## Zr-Ga-Sn compound Zr5GaSn3 in P63/mcm, (11-20) surface
DFT-r2SCAN results
work function: 4.03 eV

## scandium hafnium nitride (ScHf5N3) in C2/m, (10-1) surface
DFT-r2SCAN results
work function: 3.50 eV

## barium bismuth oxide (Ba3Bi2O) in Cmcm, (131) surface
r2SCAN+rVV10 results
work function: 2.64 eV

## praseodymium aluminum germanide (PrAlGe) in I41md, (001) surface, outermost layer a half-occupied layer of Pr, subsurface Ge
DFT-r2SCAN results
work function: 2.93 eV

## TaCo in Cmcm, (010) surface, 8.3 Å film
DFT-PBEsol results
work function: 3.92 eV

## strontium rhodium fluoride (SrRh2F11) in I4/mcm, (101) surface, outermost layer F, subsurface F
DFT-r2SCAN results
work function: 7.86 eV

## Ru-Co-Ni-Al compound RuCo2Ni2Al5 in Cm, (11-20) surface, 8.1 Å thick film
HISS results
work function: 4.91 eV

## Ca-Ni-Al compound CaNi2Al in Fm-3m, (110) surface, spin-unpolarized
DFT-r2SCAN results
work function: 2.84 eV

## cobalt aluminum silicide (Co2AlSi), (110) surface slab, film thickness ~8 Å, plane indexed on the ordered lattice, Ga replacing the outermost Al atoms
HISS results
remark: doubtful
work function: 4.62 eV

## Au3CuIn, (100) film, about 8 Å thick (on the ordered crystal's own axes), with Ag for the outermost In
DFT-r2SCAN results
work function: 4.77 eV

## Mg5ZnGa6 in Immm, (001) surface, 19.0 Å film
N12 results
work function: 3.60 eV

## SrAl2Si2 in P-3m1, (0001) surface, ending in half a plane of Sr over Si
DFT-r2SCAN results
work function: 1.75 eV

## V2PtC in P63/mmc, (10-12) surface
DFT-r2SCAN results
work function: 4.05 eV

## Ir-Ga compound IrGa3 in P42/mnm, (001) surface, outermost layer Ga, subsurface a half-occupied layer of Ga and IrGa
DFT-r2SCAN results
work function: 4.16 eV

## Ti2SiC(10-10) surface in P63/mmc
DFT-r2SCAN results
work function: 4.11 eV

## DyBCO (Dy-123), (001) surface, outermost layer Cu, subsurface 2 O
DFT-r2SCAN results
work function: 5.72 eV